## rhombohedral ZnInGaO₄ (indium gallium zinc oxide) [R3m, #160], Sb atom occupying an In lattice site (SbIn), in the growth that favours it most
r2SCAN with HSE06 band edges results
remark: further charges may be stable
defect formation energy E^f for a mid-gap Fermi level: -1.59 eV

## TaNi2P2 [P-3m1]
PBEsol+DMFT results
largest screened d-shell local moment in the paramagnetic phase: 0.053 Bohr magnetons
instantaneous d-shell moment (maximum over sites): 0.980 Bohr magnetons
mass enhancement factor: 1.157

## rhombohedral CaScZnGaAs₂O₂ [R3m, #160], carriers: electrons
HSE06 results
smallest principal electron effective mass (HSE06): 0.32 m₀
HSE06 conduction-band effective mass in the heavy-mass direction: 3.48 m₀
assured DOS mass md* for electrons from HSE06: 1.65 m₀
n-type Fermi surface complexity factor Nv*K* from HSE06: 7
assured electron complexity factor (HSE06): 7
min[E_CB2(k) − E_CB1(k)] for k near the CBM (HSE06): 0.74 eV

## orthorhombic Pd₃Au₄Al₄ [Immm, #71]
r2SCAN results
lightness in the CIE L*a*b* color space: 80
a* coordinate in CIELAB color space: -4
CIELAB b*: 3
C* value in CIELAB color space: 5

## Sc4ZrN5 [Immm]
r2SCAN results
VLT (10 nm film): 88 %
width of the hyperbolic region: 0.00 eV
mean imaginary part of the interband dielectric function from 800 to 2500 nm: 3.6

## orthorhombic CaIrAl₂ [Cmcm, #63]
r2SCAN results
volume-normalised absorption cross-section of a small spherical particle in water over 400–700 nm: 26 μm²/μm³
volume-normalised absorption cross-section of a small spherical particle in water over 700–1350 nm: 6.2 μm²/μm³

## rhombohedral MgTiN₂ [R3̄m, #166]
PBEsol results
computed band gap Eg: 0.31 eV

## cubic OsPdBi [F4̄3m, #216]
optB88-vdW results
wavenumber of the lowest-lying optical phonon at the Brillouin zone centre (negative if imaginary): 126.5 cm-1

## ZrNb2Al2 [P4/mbm]
r2SCAN results
imaginary part of the dielectric constant due to interband transitions at 0.5 eV: 26
imaginary part of the dielectric constant due to interband transitions at 0.75 eV: 27
imaginary part of the dielectric constant due to interband transitions at 1 eV: 24
imaginary part of the dielectric constant due to interband transitions at 1.25 eV: 18
imaginary part of the dielectric constant due to interband transitions at 1.5 eV: 17
imaginary part of the dielectric constant due to interband transitions at 2 eV: 17

## inverse perovskite Ti₃InN, +4.5% uniaxial strain along [001]
AM05 results
uniaxial stress σ (positive in tension): 3.333 GPa

## orthorhombic PdCu₂Ag [Cmmm, #65]
r2SCAN results
imaginary part of the dielectric constant due to interband transitions at 3 eV: 8.4
imaginary part of the dielectric constant due to interband transitions at 5 eV: 4.6

## orthorhombic Nb₂Ru₃Ir₃ [Pmmm, #47]
r2SCAN results
imaginary part of the dielectric constant due to interband transitions at 3 eV: 34
imaginary part of the dielectric constant due to interband transitions at 5 eV: 12

## monoclinic Sc₃FeSi₃ [C2/m, #12], (001) slab, terminated by ScSi over ScSi
r2SCAN results
work function φ: 3.52 eV

## tetragonal Sr₂LaPd₄Sn₃ [P4̄m2, #115]
r2SCAN results
Vzz at the Sr nucleus: 1.98 ×10²¹ V/m²
Sr-site field-gradient asymmetry parameter: 0.03
size of the Sr NMR quadrupolar coupling CQ: 14.6 MHz
highest Sr NQR frequency: 2.43 MHz
Vzz at the La nucleus: 22.3 ×10²¹ V/m²
La-site field-gradient asymmetry parameter: 0.00

## hexagonal Ca₅Ir₁₉P₁₂ [P6̄2m, #189]
r2SCAN results
ωp: 1.18 eV
RMS Fermi velocity: 1.48 ×10⁵ m/s
λ × ρ0: 60.2 ×10⁻¹⁶ Ω m²
lowest Drude plasma frequency: 0.95 eV
plasma frequency along the direction where it is highest: 1.55 eV
product of resistivity and electron mean free path along the most favourable axis: 35.1 ×10⁻¹⁶ Ω m²

## BiMoO4 [P-1]
r2SCAN results
atomic volume: 13.4 Å3/atom

## tetragonal ZnGa₂GeN₄ [I4̄2m, #121], Sb atom occupying a Ge lattice site (SbGe)
HSE06 results
(+1/0) donor level above the valence band: 2.96 eV
(+1/0) donor level below the conduction band: 0.03 eV

## orthorhombic MgZn₃O₄ [Pmn2₁, #31]
r2SCAN results
spontaneous electric polarisation (Ps): 82.9 μC/cm2
upper-bound estimate of the polarization reversal barrier Eb: 40.7 meV atom⁻¹
polar well depth ΔE per atom (upper bound): 36.4 meV atom⁻¹
ideal polarisation reversal field (upper limit): 20.2 MV/cm
energy difference ΔE (non-polar reference minus polar structure): 36.4 meV atom⁻¹

## tetragonal dichromium boride
r2SCAN results
imaginary part of the dielectric constant due to interband transitions at 0.5 eV: 65
imaginary part of the dielectric constant due to interband transitions at 0.75 eV: 38
imaginary part of the dielectric constant due to interband transitions at 1 eV: 32
imaginary part of the dielectric constant due to interband transitions at 1.25 eV: 33
imaginary part of the dielectric constant due to interband transitions at 1.5 eV: 46
imaginary part of the dielectric constant due to interband transitions at 2 eV: 31

## rhombohedral SiAsTe₃ [R3̄, #148], (101̄4) slab, terminated by Te over AsTe and Si, from the bulk band edges
HSE06 results
CBM depth below vacuum: 4.08 eV

## C15 NpOs₂, (111) slab, terminated by Np over Os
r2SCAN results
work function φ: 3.47 eV

## Hg₀.₁₈₇₅Zn₀.₇₅Cd₀.₀₆₂₅Te/In₀.₃₁₂₅Ga₀.₆₈₇₅Sb heterojunction, coherently strained to (110)-oriented GaSb
HSE06 with spin–orbit coupling results
valence band step from In₀.₃₁₂₅Ga₀.₆₈₇₅Sb to Hg₀.₁₈₇₅Zn₀.₇₅Cd₀.₀₆₂₅Te: -0.625 eV
computed band gap of Hg₀.₁₈₇₅Zn₀.₇₅Cd₀.₀₆₂₅Te: 1.38 eV
computed band gap of In₀.₃₁₂₅Ga₀.₆₈₇₅Sb: 0.406 eV

## orthorhombic TlBa₂Cu₂CmO₇ [Pmm2, #25]
HSE06 results
computed smallest valence-to-conduction band separation at the same k-point: 2.17 eV

## tetragonal Fe₃IrPd₁₂ [P4/mmm, #123]
r2SCAN results
computed band gap including spin-orbit coupling: 0.00 eV

## orthorhombic Sc₂FeRuIn₂ [Amm2, #38], +3.6% uniaxial strain along [100], other dimensions held
SOGGA results
wavenumber of the lowest-lying optical phonon at the Brillouin zone centre (negative if imaginary): 107.2 cm-1

## a-Ge₀.₄₉S₀.₃₆Se₀.₁₅
r2SCAN with HSE06's shift results
remark: a learned potential made the glass
n (λ = 1550 nm): 3.287

## rhombohedral Li₆AcSb₃ [R3̄m, #166]
r2SCAN results
shear modulus: 29 GPa
Young's modulus: 70 GPa

## tetragonal Sc₄SiPS₂ [I4/mmm, #139]
PBEsol results
incompressibility: 101 GPa

## diamond cubic Si [Fd-3m], Ag on Si's site next to interstitial H
HSE06 results
complex binding energy (energy cost of separating the pair) for Fermi energy at the valence band edge: 0.75 eV
complex binding energy (energy cost of separating the pair) for Fermi energy at mid-gap: 1.28 eV
complex binding energy (energy cost of separating the pair) for Fermi energy at the conduction band edge: 1.18 eV
complex binding energy (energy cost of separating the pair) for neutral pair from neutral constituents: 1.66 eV

## monoclinic Zn₂In₂Ga₃ [C2/m, #12]
r2SCAN results
partial DOS of Zn 3d states at EF per eV and Zn atom: 0.011
partial DOS of In 5s states at EF per eV and In atom: 0.13
partial DOS of In 5p states at EF per eV and In atom: 0.29
partial DOS of Ga 4s states at EF per eV and Ga atom: 0.11
partial DOS of Ga 4p states at EF per eV and Ga atom: 0.30

## VPd5Au2 [Pbam]
r2SCAN results
ρλ along the worst axis: 21.2 ×10⁻¹⁶ Ω m²
spin polarization of the current: -15 %

## Zr3TlN [Pm-3m]
r2SCAN results
net magnetization: 0.00 Bohr magnetons per atom